Calculations on Hf2Ni3Pt3 (space group Pmmm) with r²SCAN yield a unit cell volume (8 atoms) of 115.8 Å³.
With GGA-PBEsol, we obtain for BaAlGe3 (space group I4mm) a unit cell volume of 226.2 Å³ and a number of atoms in the cell of 10.
Calculations on TmAlO3 (space group Pnma) with GGA-PBE yield a unit cell volume of 204.0 Å³, a number of formula units Z of 4 and a volume per atom of 10.20 Å³.
Calculations on Ba2NCl (space group R-3m) with AM05 yield a unit cell volume (hexagonal axes) of 326.5 Å³ and a number of atoms in the cell of 12.
With GGA-PBEsol, we obtain for Ag3Bi (space group Pm-3m) a unit cell volume of 78.66 Å³ and a number of formula units Z of 1.
With HSE, we obtain for ZnCuAg4 (space group C2/m) a volume of the unit cell (Z = 2) of 195.2 Å³.
With r²SCAN, we obtain for Hf2Ti3Ta (space group P-6m2) a unit cell volume of 114.9 Å³ and a number of formula units Z of 1.
With r²SCAN, we obtain for SnSi4 (space group Imm2) a cell volume V of 453.6 Å³ and a number of formula units Z of 4.
Calculations on Mg2VTaN4 (space group P2/m) with GGA-PBEsol yield a cell volume V (8 atoms) of 78.19 Å³.
With PET-OMAD-S (machine-learned potential), we obtain for Pb3SSeTe (space group Cm) a unit-cell volume of 355.3 Å³ and a number of formula units Z of 2.
Calculations on ZnGa2GeN4 (space group Pmm2) with PET-OMat-S (machine-learned potential) yield a unit cell volume (Z = 1) of 94.76 Å³ and a volume per atom of 11.85 Å³.
With HSE, we obtain for lithium orthosilicate (Li4SiO4) (space group P-43n) a unit-cell volume of 638.6 Å³ and a number of atoms in the cell of 72.
Calculations on LaTiSi3 (space group P63/mmc) with r²SCAN yield a unit cell volume (Z = 2) of 193.2 Å³.
Calculations on BaSrFe2S6 (space group Fm-3m) with HSE12s (remark: doubtful) yield a unit cell volume of 863.5 Å³ and a number of formula units Z of 4.
Calculations on Hf3Mn2Ag (space group P4/mmm) with PET-OMat-S (machine-learned potential) yield a volume of the conventional unit cell (Z = 1) of 103.5 Å³.
With DFT-LDA, we obtain for scandium aluminate (ScAlO3) (space group C2/m) a volume of the unit cell of 201.9 Å³ and a number of atoms in the cell of 20.
Calculations on ZrPdGe2 (space group P4/nmm) with MACE-MPA-0 (machine-learned potential) yield a unit cell volume (8 atoms) of 140.5 Å³.
Calculations on Pb3O2 (space group R-3m) with r2SCAN+rVV10 yield a cell volume V (hexagonal axes) of 363.6 Å³ and a number of atoms in the cell of 15.
With r²SCAN, we obtain for GdPd7 (space group Fm-3m) a conventional cell volume (32 atoms) of 514.9 Å³.
With EAM (force field), we obtain for Ti2Ni2Au (space group P4/mbm) a cell volume V of 153.1 Å³ and a number of formula units Z of 2.
Calculations on SrCaAg2Ga2 (space group P-3m1) with r²SCAN yield a volume of the unit cell of 143.5 Å³ and a number of formula units Z of 1.
Calculations on TaSi5CGe5 (space group P3m1) with PET-OMAD-S (machine-learned potential) yield a unit cell volume (12 atoms) of 232.3 Å³ and a volume per atom of 19.35 Å³.
Calculations on Gd2S3-type yttria with MACE-MPA-0 (machine-learned potential) yield a conventional cell volume of 263.6 Å³, a number of atoms in the cell of 20 and a volume per atom of 13.18 Å³.
With r2SCAN+D3(BJ), we obtain for zirconium triselenide (ZrSe3) (space group P21/m) a unit-cell volume (8 atoms) of 191.6 Å³.
Calculations on Nd63Sc (space group Fm-3m) with r²SCAN yield a unit cell volume (256 atoms) of 9037 Å³.
Calculations on manganese (Mn) (space group Fm-3m) with GGA-PBEsol (remark: doubtful) yield a unit cell volume of 41.45 Å³ and a number of atoms in the cell of 4.
With r2SCAN+U, we obtain for Mg4Fe8(SO4)7(SeO4)F8 (space group P1) a unit cell volume (60 atoms) of 733.2 Å³.
With PW91, we obtain for HfZr3Se8 (space group P-4m2) a unit-cell volume of 289.2 Å³, a number of formula units Z of 1 and a volume per atom of 24.10 Å³.
Calculations on AgHg2Te2I (space group Imm2) with HSE06+D3 yield a unit cell volume of 407.2 Å³, a number of atoms in the cell of 12 and a volume per atom of 33.93 Å³.
Calculations on Pb7S6Se (space group R-3) with GGA-PBEsol yield a unit-cell volume (hexagonal axes) of 1095 Å³ and a number of formula units Z of 3.
With r²SCAN, we obtain for CuIrS2 (space group P21/m) a cell volume V (Z = 2) of 147.0 Å³.
With EAM (force field), we obtain for Fe3Pt3PdNi5 (space group Pm) a unit cell volume of 145.8 Å³ and a number of formula units Z of 1.